Simulation summary

According to r²SCAN, monoclinic CuF2 (at 300 K) has a κL of 6.4 W/m·K, a lattice thermal conductivity κ_pure of isotopically pure material of 6.4 W/m·K, a κ_lat (grain size 100 nm) of 5.4 W/m·K, a phononic thermal diffusivity of 2.1 mm²/s, a volumetric heat capacity at constant volume of 3.07 MJ/(m³ K) and a heat-capacity-weighted anharmonic phonon linewidth as a percentage of frequency of 3.0.
According to r2SCAN+rVV10, rhombohedral YbOCl [R-3m, rhombohedral] (at 600 K) has a κL of 6.0 W/m·K, a lattice thermal conductivity κ_pure of isotopically pure material of 6.1 W/m·K, a κ_lat (grain size 100 nm) of 4.4 W/m·K, a phononic thermal diffusivity of 2.8 mm²/s, a volumetric heat capacity at constant volume of 2.18 MJ/(m³ K) and a heat-capacity-weighted anharmonic phonon linewidth as a percentage of frequency of 2.4.
At the r²SCAN level, monoclinic MnV2Se2S2 [C2/m, monoclinic] (at 600 K) shows a κL of 1.9 W/m·K, a lattice thermal conductivity κ_pure of isotopically pure material of 1.9 W/m·K, a κ_lat (grain size 100 nm) of 1.6 W/m·K, a phononic thermal diffusivity of 0.88 mm²/s, a volumetric heat capacity at constant volume of 2.19 MJ/(m³ K) and a heat-capacity-weighted anharmonic phonon linewidth as a percentage of frequency of 5.1.
According to r²SCAN, tetragonal AgCrTeF2 [P4/mmm, tetragonal] (at 300 K) (remark: metallic, and in good metals electrons carry most of the heat; the lattice part leaves out scattering by electrons, so may be too high) has a κL along a of 12 W/m·K, a b-axis lattice thermal conductivity of 12 W/m·K and a c-axis phonon thermal conductivity kph of 1.9 W/m·K.